DFT results

According to r²SCAN+U, CuCoF4 (No. 140) (remark: elastically unstable) has an elastic constant (C11) of 119 GPa, an elastic constant (C12) of 146 GPa, an elastic constant (C13) of 71.0 GPa, an elastic constant (C33) of 255 GPa, an elastic constant (C44) of 35.0 GPa and an elastic constant (C66) of 48.7 GPa.
At the PET-OMat-S (machine-learned potential) level, CoAuIn (No. 74) shows a bulk modulus of 94 GPa.
At the GGA-PBEsol level, MgIn2SeS3 (No. 1) (ε_[100] = +1.2%, uniaxial) (remark: without LO-TO splitting) shows a top optical phonon of 340 cm-1.
According to HSE06 + SOC, Ba2ZnBiSb (No. 36) has a undoped conductivity over relaxation time (a, 300 K) of 0.0056 ×10¹⁸ per Ω m s, a undoped conductivity over relaxation time (a, 600 K) of 0.17 ×10¹⁸ per Ω m s, a undoped conductivity over relaxation time (a, 900 K) of 0.79 ×10¹⁸ per Ω m s, a undoped conductivity over relaxation time (b, 600 K) of 0.16 ×10¹⁸ per Ω m s and a undoped conductivity over relaxation time (b, 900 K) of 0.56 ×10¹⁸ per Ω m s.